crystal; space group; theory; atomic volume [Å³ per atom]
In3PAsSb; Imm2; PBEsol; 29.3